DFT results

compound	symmetry	method	unit cell volume (6 atoms) [Å³]
PdMg5	P-62m	BEEF-vdW	120.1